Simulation summary

formula, theory, shortest distance across [Å], interface dipole [eV]
SrTe(100) on an Ag2O(100) substrate, r2SCAN+rVV10, 2.40, -0.0226